## full-Heusler Co2FeSi (110) surface, outermost layer Co2FeSi, subsurface Co2FeSi
r2SCAN results
work function φ: 4.87 eV

## Ti6GeN (13-41) surface (space group R-3m)
r2SCAN results
work function φ: 3.58 eV